First-principles data

According to r2SCAN+rVV10, MgAl2Te2Se2 (space group P1, #1) (at 600 K) has a third-order force as a percentage of the second-order force for classical thermal displacements of 26, a four-phonon scattering as a percentage of all scattering of heat-carrying phonons of 15 and a percentage contribution of tunneling to thermal conductivity of 3.
According to r²SCAN, Ru2Al3 (space group I4/mmm, #139) (at 300 K) has a third-order force as a percentage of the second-order force for classical thermal displacements of 13, a four-phonon scattering as a percentage of all scattering of heat-carrying phonons of 4 and a percentage contribution of tunneling to thermal conductivity of 1.
At the r2SCAN+rVV10 level, La3Cu3Bi4 (space group I-43d, #220) (at 600 K) shows a third-order force as a percentage of the second-order force for classical thermal displacements of 23, a four-phonon scattering as a percentage of all scattering of heat-carrying phonons of 8 and a percentage contribution of tunneling to thermal conductivity of 18.
At the r2SCAN+U level, ScGeMoO6 (space group P42nm, #102) (at 600 K) shows a third-order force as a percentage of the second-order force for classical thermal displacements of 19, a four-phonon scattering as a percentage of all scattering of heat-carrying phonons of 8 and a percentage contribution of tunneling to thermal conductivity of 20.